First-principles data

compound  symmetry  functional  result
elpasolite Cs2KScCl6  Fm-3m  r2SCAN  unit cell volume (Z = 4) 1301 Å³; volume per atom 32.53 Å³
Ge7Si3  R3m  GFN1-xTB (tight binding)  unit cell volume (hexagonal axes, 30 atoms) 708.6 Å³; volume per atom 23.62 Å³
ZrLa2S5  Pnma  r²SCAN0  unit cell volume 705.9 Å³; number of formula units Z 4
SrO2H2  Pnma  HSE06+D3  unit cell volume (Z = 4) 225.0 Å³; volume per atom 11.25 Å³
BiNaCs2Cl6  Fm-3m  PBEsol  unit cell volume (Z = 4) 1261 Å³
MoMnTeBr3  Cmc2_1  r²SCAN+U+rVV10  unit cell volume (Z = 4) 726.7 Å³
InAl2Fe9  P-3m1  r2SCAN  unit cell volume 152.4 Å³; number of atoms in the cell 12
Zr2BaO5  Cmmm  HSE06  unit cell volume 228.6 Å³; number of formula units Z 2; volume per atom 14.29 Å³
Dy3Pt7Ge4  C2/m  r2SCAN  unit cell volume (28 atoms) 494.8 Å³; volume per atom 17.67 Å³
PdPtZr2  Amm2  r²SCAN+SOC  unit cell volume 152.4 Å³; number of formula units Z 2
W2CSe2  R-3m  SCAN+rVV10  unit cell volume (hexagonal axes, 15 atoms) 254.9 Å³; volume per atom 16.99 Å³
TaAuAl  I4mm  WC  unit cell volume 98.45 Å³; number of atoms in the cell 6; volume per atom 16.41 Å³
KCu3SSe  P3m1  LDA  unit cell volume 131.9 Å³; number of atoms in the cell 6
BaMnBeP2  P42/mmc  r2SCAN  unit cell volume 196.9 Å³; number of formula units Z 2
KFe4Bi12  Im-3  r2SCAN  unit cell volume (34 atoms) 957.1 Å³; volume per atom 28.15 Å³
Ga2CaSe4  I-4  r2SCAN  unit cell volume (14 atoms) 373.7 Å³